First-principles data

cubic MnTaTe (manganese tantalum telluride) [F-43m], (331) slab, spin polarization neglected by r2SCAN+rVV10 (remark: may be polar) => surface energy 2.19 J m⁻²
monoclinic Tc2SBr2Cl4(101) surface [C2/m] by r2SCAN+rVV10 => surface energy 0.15 J m⁻²
orthorhombic SnVO4 (tin vanadium oxide) [Cmmm], (010) slab, O-terminated, with SnVO2 beneath by r2SCAN+U => surface energy 0.97 J m⁻²
rhombohedral intermetallic Cu4Zn3Ga2(0001) surface [R-3m] by r²SCAN => surface energy 1.19 J m⁻²
cubic SbTe(211) surface [Fm-3m] by r2SCAN+rVV10 => surface energy 0.25 J m⁻²
orthorhombic TiP2S6(111) surface [Fdd2] by r2SCAN+rVV10 => surface energy 0.25 J m⁻²
PtAu4H [R-3m], (0001) surface by r2SCAN+D4 => surface energy 0.29 J m⁻²
cubic Ca2NF(001) surface [Fd-3m], 4.9 Å thin film by N12 (remark: doubtful: it includes the strain energy of another functional's geometry) => surface energy 0.57 J m⁻²